## cobalt pyrovanadate (Co₂V₂O₇) in P2₁/c, monoclinic
r2SCAN+U results
unit cell volume (Z = 4): 515.2 Å³

## CaMgAgEu in F4̄3m, cubic
r2SCAN results
remark: not the ground state
unit cell volume: 459.8 Å³
number of atoms in the cell: 16

## CaAu₂Si₂ in I4/mmm, tetragonal
PBEsol results
conventional cell volume (10 atoms): 186.9 Å³
volume per atom: 18.69 Å³

## LaNi₂AsO₆ in P1, triclinic
r2SCAN+U+rVV10 results
cell volume (20 atoms): 242.8 Å³

## Fe₇Ni in Im3̄m, cubic
MACE-MPA-0 (machine-learned potential) results
unit cell volume: 189.1 Å³
number of atoms in the cell: 16

## Ge7Si in P3m1
PBEsol results
volume of the unit cell: 179.1 Å³
number of formula units Z: 1

## β-lithium nitride
PBEsol results
volume of the unit cell (8 atoms): 67.42 Å³
volume per atom: 8.428 Å³

## K₂LiGaP₂ in Ibam, orthorhombic
PBEsol results
cell volume V (Z = 4): 543.9 Å³

## MgPb2Zn2Se5 in I-4m2
HSE06 results
volume of the unit cell: 591.0 Å³
number of atoms in the cell: 20

## NaAuC₂ in P4/mmm, tetragonal
r2SCAN results
unit-cell volume (4 atoms): 72.23 Å³

## cryolite-type potassium hexafluoroyttrate in P2₁/c, monoclinic
PBEsol results
volume of the unit cell (20 atoms): 368.4 Å³

## Cd4HgTe5 in Cm
HSE06 results
unit cell volume: 706.9 Å³
number of formula units Z: 2

## Ba₃Bi₂S₈ in P3̄m1, trigonal
PBEsol+D3(BJ) results
volume of the conventional unit cell: 352.9 Å³
number of atoms in the cell: 13
volume per atom: 27.14 Å³

## Cs₄Bi₂O₅ in C2/m, monoclinic
r2SCAN+rVV10 results
cell volume (22 atoms): 571.6 Å³

## Ga₂B₄N₃P₃ in P3m1, trigonal
PET-MAD-S 1.6 (machine-learned potential) results
unit cell volume (Z = 1): 135.3 Å³
volume per atom: 11.28 Å³

## gallium(II) sulfide (GaS) in R3̄m, rhombohedral
r2SCAN+D3(BJ) results
cell volume V (hexagonal axes): 259.0 Å³
number of atoms in the cell: 12

## chalcopyrite copper aluminum disulfide in I4̄2d, tetragonal
HSE06 results
volume of the conventional unit cell (16 atoms): 297.9 Å³

## InAlTe₃ in Cc, monoclinic
HSE06 results
volume of the unit cell (Z = 4): 698.5 Å³

## K₃TeO₃F₃ in R3, rhombohedral
PBEsol results
cell volume (hexagonal axes): 516.6 Å³
number of atoms in the cell: 30

## Zr₆AgIn in Pm3̄, cubic
TM results
unit cell volume (8 atoms): 171.7 Å³

## β-Ag2Te in P21/c
PBE+D3 results
volume of the unit cell (Z = 4): 264.6 Å³
volume per atom: 22.05 Å³

## Fe3PdB2 in Fmm2
HISS results
cell volume (24 atoms): 243.4 Å³
volume per atom: 10.14 Å³

## La4Ti3O12 in R-3
MACE-MPA-0+D3(BJ) (machine-learned potential) results
unit cell volume (hexagonal axes, Z = 3): 699.1 Å³

## LuNi3Al9 in R32
PBE results
cell volume (hexagonal axes): 1246 Å³
number of formula units Z: 6